| compound | method | weighted surface energy of the Wulff shape [J m-2] | proportion of the equilibrium particle surface occupied by the dominant facet type [%] | flatness of the minimum-surface-energy crystal shape | elongation ratio of the Wulff shape | formation energy ΔEf for a 5 nm crystallite [eV atom⁻¹] |
|---|---|---|---|---|---|---|
| CuAl5S8 thiospinel | r2SCAN+rVV10 | 0.63 | 93 | 1 | 1 | -1.103 |